Computed values

Q: What does PBEsol give for BaTeF6 [C2/m]?
A: The ΔEf is -2.8 eV atom⁻¹.